Computed values

HSE06 gives Nb on Hf's site in amorphous Hf2Si2O5N2 (remark: this method missed its lab check in oxides; a learned potential made the glass; only 2 of 6 sites gave a value) a spread (1σ) across sites of the vertical defect level above Ev for charge 0 to -1 of 0.04 eV.